Computed values

| Formula | Symmetry | Case | measured | Functional | Remark | Result |
|---|---|---|---|---|---|---|
| Cs2PdICl5 | I4mm | - | - | r2SCAN+rVV10 | - | total magnetic moment per atom 0.00 μB/atom |
| RbBiF₄ | P4/mmm | - | - | DFT-r2SCAN | - | total magnetic moment per atom 0.00 μB/atom |
| ThBeAl | P-6m2 | - | - | DFT-r2SCAN | - | theoretical energy band gap 0.00 eV |
| solid solution of 50 mol% GaP in GaAs, Zn-doped at a level of 10^17.45 cm⁻³, grown under hydrogen (10^−1 bar, 800 °C, anion share 0.45) and thermally annealed at 550 °C | - | - | - | VASP (PBEsol with hybrid band edges) | in holes, at the solubility limit | doping limit in cm⁻³ (log10) 19.46 |
| WMoOsB | R3m | - | - | a learned potential, which relaxed it where DFT didn't | - | V (MLIP-relaxed) 13.11 Å3/atom; formation energy of the structure optimised solely with a machine-learnt potential 0.042 eV/atom; energy relative to competing phases after MLIP-only relaxation 308 meV per atom |
| CaBeSiO₄ | P2₁/c | - | - | DFT-r2SCAN | - | theoretical energy band gap 5.64 eV |
| Tl₂Ag₂HfSe₄ | C2/m | - | - | DFT-HSE06 | - | theoretical direct gap Eg^dir 1.10 eV |
| Sc4CSb2 | I4/mmm | - | - | DFT-r2SCAN | - | shear modulus of elasticity 47 GPa; Young's modulus 119 GPa |
| r-BN | R3m | sheet, 2 layers | - | DFT (LDA) | - | cleavage energy Ecl 0.19 J m⁻² |
| Mn₄Co₇Si₆ | Im-3m | - | - | DFT-r2SCAN | - | mean atomic volume 11.7 Å3/atom |
| ordered Al₀.₅Ga₀.₅F₃ | R-3 | - | - | revTPSS | - | energy of mixing ΔE_mix (reference states: AlF₃ and GaF₃, both in space group R-3c) 6.109 meV per atom |
| LaPtBe | P63/mmc | - | - | DFT-r2SCAN | - | total magnetic moment per atom 0.00 μB/atom |
| tetragonal SrTiO3 | I4/mcm | - | SrTiO3 (Pm-3m): formation enthalpy = -1672.4 kJ/mol (298 K) | DFT-PBE | - | formation energy per atom -3.14 eV/atom |
| Na2Sn2O3 | I213 | - | - | DFT-r2SCAN | - | theoretical direct gap Eg^dir 0.57 eV |
| InAl2AsBi2 | Cm | (010) surface, 4.5 Å film | - | DFT-r2SCAN | - | theoretical minimum direct band gap 1.540 eV |
| manganese chloride | Pnnm | double counting: following, kelvin: 600 | - | PBEsol+DMFT at 600 K, paramagnetic | - | DMFT spectral gap in the paramagnetic state 5.0 eV; largest long-time local moment (z component, paramagnetic DMFT) 4.9 Bohr magnetons; largest instantaneous local magnetic moment along one axis from DMFT 4.87 Bohr magnetons |
| RbKI2Br4 | P-1 | - | - | r2SCAN+rVV10 | - | mean atomic volume 37.2 Å3/atom |
| HfTi2C2N | P-3m1 | - | - | PET-OMat-S (machine-learned potential) | without LO-TO splitting | highest-frequency Γ mode without LO–TO splitting 664 cm⁻¹ |
| rutile stannic oxide | P4₂/mnm | - | electron mass = 0.3 m_e (density-of-states) | DFT-PBEsol | - | me* 0.18 m₀ |
| La3PSe3 | Pm-3m | - | - | evGW0 | - | theoretical energy band gap 1.39 eV |
| cadmium(II) chloride | I-42d | - | - | r2SCAN+rVV10 | - | total magnetic moment per atom 0.00 μB/atom |
| Mg₂CdF₆ | P-31m | - | - | DFT-HSE06 | - | theoretical energy band gap 7.26 eV |
| KNb₃O₄N₂ | Cm | nonmagnetic calculation | - | r2SCAN+rVV10 | - | formation energy per atom -2.02 eV/atom |
| Sr₂MnReO₆ | R-3 | - | - | r2SCAN+U | - | mass density 6.66 g cm⁻³; energy above the lowest-energy combination of other phases -37 meV per atom; electronic DOS g(EF) 0.26 per eV per atom |
| BaSn₂ | P-3m1 | - | - | DFT-PBE | - | total magnetic moment per atom 0.00 μB/atom |
| AlSb grown in a hydrogen ambient (10^−3 bar, 530 °C, anion share 0.5) with Zn at a doping level of 10^18.5 cm⁻³ and given a post-growth anneal at 350 °C | - | - | - | VASP (PBEsol) | - | log₁₀ of the valence-band hole concentration in cm⁻³ 18.50; acceptor transition level relative to the VBM 0.0303 eV; log10 of the number of compensating elementary charges per cm³ 12.61; supersaturation of the dopant -0.540 eV |
| Re₄Os₂BeB₂ | Pbcn | - | - | DFT-r2SCAN | - | mass density 18.39 g cm⁻³; energy above the lowest-energy combination of other phases 128 meV per atom; cohesive energy (E_coh) 7.11 eV/atom; electronic DOS g(EF) 0.50 per eV per atom |
| ordered AlTe₀.₅Se₀.₅ | - | 2D sheet, 180°-twisted bilayer with Se in the hollow position | - | PET-OMat-S+D3(BJ) (machine-learned potential) | - | interlayer binding energy of the bilayer 0.275 J m⁻² |
| KRuO₃ | R-3 | transition: Néel | - | r2SCAN fit to orders | - | Weiss constant from a fit to ordered spin states -1283 K |
| La₂CoSn₄ | P-1 | - | - | DFT-r2SCAN | - | largest atom-resolved magnetic moment 1.46 Bohr magnetons; μ0M 0.00 T; magnitude of the spin polarization at the Fermi level 0.0 %; energy gain of the FM state over the most stable alternative spin configuration -49 meV per magnetic atom |
| lithium metaphosphate | Cc | - | - | DFT-r2SCAN | - | electronic contribution to the dielectric constant 2.12 |
| TiSSe | - | 2D sheet, bilayer, one layer rotated by 180°, Se directly above S | - | PBE+D3(BJ) | - | average DOS within approximately ±0.2 eV of the Fermi level 0.237 states/eV per atom; interlayer binding energy of the bilayer 0.353 J m⁻² |